We ran r2SCAN+rVV10 on Rb3Sc8S12 [P2/m, no. 10] and found that its atomic volume is 22.5 A^3/atom.